DFT results

At the phonons alone in r2SCAN, at 300 K level, the Pt-Cu-Ga compound PtCuGa4 (P4/mmm, #123) shows a mean free path of electrons at 300 K in r2SCAN of 9.2 nm.

According to phonons alone in r2SCAN, at 300 K, the titanium zinc nitride Ti3ZnN (Cmcm, #63) has a mean free path of electrons at 300 K in r2SCAN of 3.4 nm.

According to phonons alone in r2SCAN, at 300 K, TaCo2Al5 (I4/mmm) has a mean free path of electrons at 300 K in r2SCAN of 42.5 nm.